Calculated properties

According to full matrix elements in PBEsol, on HSE06's bands, MgCdSn2P4 in I-4, no. 82 has a mobility of holes computed using the full matrix elements of 160 cm²/Vs.